Computed values

r2SCAN + spin-orbit coupling run on lithium cerium phosphide (Li2CeP2) in P-3m1, electrons as charge carriers (remark: The undoped crystal's own electrons and holes change the coefficient by 10 μV/K or more up to 10¹⁹ per cm³ at 600 K and up to 10²¹ at 900 K, and the second set's often at heavier doping and lower temperature too. Those values, of which some even have their sign reversed, hang on the gap, and on giving electrons and holes the same relaxation time. r2SCAN usually makes a gap too narrow. HSE06 gives these bands a gap of 1.36 eV; The electrons are so heavy that they may hop rather than move in bands, which the calculation assumes) finished: highest power factor over relaxation time (300 K) = 4.0 ×10¹⁰ W/(m K² s), highest power factor over relaxation time (600 K) = 6.1 ×10¹⁰ W/(m K² s), highest power factor over relaxation time (900 K) = 6.2 ×10¹⁰ W/(m K² s)
r2SCAN+rVV10 shifted to the HSE06 gap run on FrTlBr2 in R-3m finished: refractive index at long wavelengths = 1.88, electronic permittivity = 3.53, refractive index at 589 nm = 1.93, birefringence at long wavelengths = 0.023, birefringence at 589 nm = 0.026, Abbe number = 22
DFT-HSE06 run on CuCN2 in Cmcm finished: calculated band gap = 2.0 eV
SevenNet-l3i5 (machine-learned potential) run on In-La-Pt-Al compound InLaPt2Al2 in P-3m1 finished: elastic constant C44 = 21.46 GPa, Poisson's ratio (Hill average) = 0.389, longitudinal speed of sound in a polycrystal = 3.726 km/s, transverse speed of sound in a polycrystal = 1.587 km/s, elastic Debye temperature = 195.8 K
DFT-PBEsol run on Cr-Pt-Ni compound CrPt4Ni3 in I4/mmm, -2.4% uniaxial strain parallel to [001] finished: net magnetic moment = 0.4 μB per atom
r2SCAN+U shifted to the HSE06 gap run on Ba2LuWO6 in R-3m finished: refractive index at long wavelengths = 2.30, electronic permittivity = 5.31, refractive index at 589 nm = 2.01, birefringence at long wavelengths = 0.081, birefringence at 589 nm = 0.241, onset of direct absorption at 1 per μm = 1.32 eV
DFT-r2SCAN run on ScCo3Al2 in P-3m1 finished: net magnetic moment = 0.0 μB per atom
r2SCAN+rVV10 shifted to the HSE06 gap run on Rb3MgCl5 in I4/mcm finished: onset of direct absorption at 1 per μm = 6.03 eV, calculated onset above band gap = 0.17 eV, onset of direct absorption at 10 per μm = 7.53 eV, direct absorption at 589 nm = 0.00 per μm, efficiency of an ideal solar cell 0.5 μm thick by direct absorption = 0.0 %
MGGAC run on AgBO2 in C2/c finished: calculated smallest direct gap = 2.111 eV
DFT-r2SCAN run on manganese iron phosphide (MnFe3P4) in Pm (remark: metallic, and in good metals electrons carry most of the heat) finished: bulk over shear modulus = 1.20, longitudinal sound speed = 7.33 km/s, transverse sound speed = 4.60 km/s, mean sound speed = 5.07 km/s, Debye temperature = 668 K, minimum lattice thermal conductivity = 1.8 W/(m K)
MS1 run on magnesium silver gold sulfide (Mg2AgAuS4) in Cmmm finished: mean electron effective mass = 0.41 electron masses
DFT-r2SCAN run on La-Ir-Ga compound La4Ir3Ga in Pmm2 (remark: metallic, and in good metals electrons carry most of the heat) finished: bulk over shear modulus = 4.24, longitudinal sound speed = 3.21 km/s, transverse sound speed = 1.36 km/s, mean sound speed = 1.54 km/s, Debye temperature = 156 K, minimum lattice thermal conductivity = 0.39 W/(m K)